Simulation summary

[r²SCAN+rVV10] In₂ZrBr₆ in I4/m: enthalpy of formation = -1.24 eV atom⁻¹
[optB86b-vdW] V₃CrO₈ in Cmmm: average DOS within approximately ±0.4 eV of the Fermi level = 0.462 states/eV per atom, spin polarization near the Fermi level = 66.60 %, maximum local spin moment = 2.402 μB
[DFT-r2SCAN] B2 TiFe, (110) slab, 16.5 Å slab: nearest-neighbor distance averaged over all atoms = 2.496 Å, film thickness (nucleus to nucleus) = 14.63 Å, shortest nearest-neighbor distance = 2.386 Å
[DFT-PBE] Ti₃Fe₄Ge in I4₁/amd: enthalpy of formation = -0.44 eV atom⁻¹